DFT results

We ran HSE06 + spin-orbit coupling on electron transport in 1T-hafnium disulphide and found that its maximum power factor divided by relaxation time at 300 K with a Seebeck coefficient magnitude of at least 100 μV/K is 31 ×10¹⁰ W/(m K² s).